{"compound": "Y5Co5Ga", "space_group": "Cmcm", "method": "PBEsol+DMFT at 600 K with a fixed double counting, paramagnetic", "paramagnetic DMFT band gap [eV]": 0.0, "DMFT mass renormalization": 1.43, "γ per formula unit (DMFT) [mJ/(mol K²)]": 41.7, "largest equal-time local moment along one axis in DMFT [Bohr magnetons]": 1.48, "largest dynamically screened local magnetic moment along a single axis in the paramagnetic phase (DMFT) [Bohr magnetons]": 0.40}